Computed values

Q: What does r2SCAN+U give for ULi₃O₄ [#139]?
A: The constant-volume heat capacity (Cv, 50 K) is 22.4 J/(mol K), the constant-volume heat capacity (Cv, 100 K) is 68.8 J/(mol K), the constant-volume heat capacity (Cv, 200 K) is 132.8 J/(mol K), the constant-volume heat capacity (Cv, 298 K) is 161.6 J/(mol K), the constant-volume heat capacity (Cv, 600 K) is 188.0 J/(mol K) and the constant-volume heat capacity (Cv, 1000 K) is 195.2 J/(mol K).

Q: What does r2SCAN+rVV10 give for HgAgSI [#51]?
A: The constant-volume heat capacity (Cv, 50 K) is 58.4 J/(mol K), the constant-volume heat capacity (Cv, 100 K) is 76.8 J/(mol K), the constant-volume heat capacity (Cv, 200 K) is 91.2 J/(mol K), the constant-volume heat capacity (Cv, 298 K) is 95.6 J/(mol K), the constant-volume heat capacity (Cv, 600 K) is 98.8 J/(mol K) and the constant-volume heat capacity (Cv, 1000 K) is 99.2 J/(mol K).

Task: estimate the r2SCAN+rVV10 result for AlLiP₂S₆ [#15].
Answer: constant-volume heat capacity (Cv, 50 K) 36 J/(mol K), constant-volume heat capacity (Cv, 100 K) 100 J/(mol K), constant-volume heat capacity (Cv, 200 K) 175 J/(mol K), constant-volume heat capacity (Cv, 298 K) 208 J/(mol K), constant-volume heat capacity (Cv, 600 K) 237 J/(mol K) and constant-volume heat capacity (Cv, 1000 K) 245 J/(mol K)

Q: What does DFT-r2SCAN give for tetragonal tungsten disilicide (WSi2) [#139]?
A: The constant-volume heat capacity (Cv, 50 K) is 6.3 J/(mol K), the constant-volume heat capacity (Cv, 100 K) is 26.1 J/(mol K), the constant-volume heat capacity (Cv, 200 K) is 53.4 J/(mol K), the constant-volume heat capacity (Cv, 298 K) is 63.6 J/(mol K), the constant-volume heat capacity (Cv, 600 K) is 71.7 J/(mol K) and the constant-volume heat capacity (Cv, 1000 K) is 73.8 J/(mol K).
Experiment gives it a heat capacity of 15.35 cal/(mol K) (293 K).